Calculated properties

TiMoS3Te (space group P3m1) was studied in DFT (LDA), where its volume of the conventional unit cell (6 atoms) equals 113.7 Å³ and its volume per atom equals 18.94 Å³.
MgZnGaPN4 (space group Pc) was studied in PET-OMAD-S+D3(BJ) (machine-learned potential), where its volume of the conventional unit cell equals 169.4 Å³ and its number of atoms in the cell equals 16.
Within DFT-PBEsol, GeTi (space group No. 221) is found to have a volume of the conventional unit cell (2 atoms) of 31.34 Å³.
intermetallic LaYAu (space group No. 62) was studied in DFT-PBEsol, where its volume of the conventional unit cell (Z = 4) equals 332.0 Å³ and its volume per atom equals 27.67 Å³.
Within DFT-PBEsol, the magnesium mercury oxide Mg2Hg3O5 (space group No. 44) is found to have a volume of the conventional unit cell of 300.4 Å³ and a number of formula units Z of 2.
NaBr·2H2O (space group P21/c) was studied in r²SCAN+rVV10, where its volume of the conventional unit cell equals 403.8 Å³ and its number of formula units Z equals 4.
alpha-cristobalite silica (space group No. 92) was studied in DFT-PBE, where its volume of the conventional unit cell equals 182.2 Å³, its number of atoms in the cell equals 12 and its volume per atom equals 15.18 Å³.
Within DFT-PBEsol, the copper thallium gallium selenide Cu2TlGaSe4 (space group No. 121) is found to have a volume of the conventional unit cell (16 atoms) of 371.6 Å³.
Within DFT-PBEsol, AsClN2Zr (space group No. 119) is found to have a volume of the conventional unit cell (10 atoms) of 162.5 Å³.
intermetallic Fe3Co (space group No. 221) was studied in DFT-PBEsol (remark: doubtful), where its volume of the conventional unit cell equals 39.36 Å³ and its number of formula units Z equals 1.
Al3BSb4 (space group P-43m) was studied in MACE-MPA-0 (machine-learned potential), where its volume of the conventional unit cell (8 atoms) equals 216.3 Å³.
ordered Mg0.125Zn0.875O (space group No. 6) was studied in rigid-ion Morse (force field), where its volume of the conventional unit cell equals 186.9 Å³ and its number of atoms in the cell equals 16.